Computed values

orthorhombic Hf5B6 (Cmmm); r2SCAN meta-GGA (remark: metallic, and in good metals electrons carry most of the heat); carrier thermal conductivity at 300 K according to the Wiedemann–Franz law: 37 W/(m K); K/G: 1.11; P-wave velocity V_P: 6.28 km s⁻¹; shear sound velocity: 4.01 km s⁻¹; Debye velocity: 4.41 km s⁻¹; Debye characteristic temperature: 572 K; minimum phonon thermal conductivity: 1.5 W/(m K)